r²SCAN predicts that Zn2InGaO5 (zinc indium gallium oxide) in P6_3/mmc has a volume of 11.7 Å³/atom.